Calculated properties

We ran DFT-r2SCAN on ScGeNbO6 [Pna21] and found that its density ρ is 4.50 g/cm³, its energy relative to the most stable decomposition products is 68 meV atom⁻¹ and its cohesive energy is 6.27 eV per atom.
When double perovskite Ca2NiWO6 is calculated with r2SCAN+U, the density ρ is 6.05 g/cm³ and the energy relative to the most stable decomposition products is -3 meV atom⁻¹.
We ran r2SCAN+rVV10 on MgGe4Se5 [R-3m] and found that its density ρ is 5.41 g/cm³, its energy relative to the most stable decomposition products is 89 meV atom⁻¹ and its cohesive energy is 3.56 eV per atom.
We ran r2SCAN+rVV10 on amorphous Hf37Al33Sc30 oxide (remark: a learned potential made the glass) and found that its density ρ is 6.02 g/cm³.
Experiment gives AlPO4 (P3121) a density of 2.57 g/cm³ (printed as specific gravity). We ran r2SCAN+rVV10 on AlPO4 [P4_2/m] and found that its density ρ is 2.84 g/cm³, its energy relative to the most stable decomposition products is 93 meV atom⁻¹ and its cohesive energy is 5.91 eV per atom.
When Zn4SbAsI2 [I-42m] is calculated with r2SCAN+rVV10, the density ρ is 5.20 g/cm³, the energy relative to the most stable decomposition products is 37 meV atom⁻¹ and the cohesive energy is 2.22 eV per atom.
Experimentally, AsS (realgar, P21/c) at ambient pressure has a density of 3.6 g/cm³. We ran r2SCAN+D3(BJ) on AsS [Fm-3m] (at 4.5 GPa) and found that its density ρ is 5.044 g/cm³, its mean nearest-neighbour distance is 2.602 angstrom and its shortest As nearest-neighbor distance is 2.602 angstrom.
When InGa3Se6 [P1] is calculated with r2SCAN+rVV10, the density ρ is 5.16 g/cm³, the energy relative to the most stable decomposition products is 11 meV atom⁻¹ and the cohesive energy is 3.48 eV per atom.